Computed values

We ran LDA on a substitutional arsenic impurity at the silicon site in Al3Co3Si [R-3m] (1 of 4 replaced) (remark: doubtful: it includes the strain energy of another functional's geometry) and found that its substitutional energy is 0.90 eV.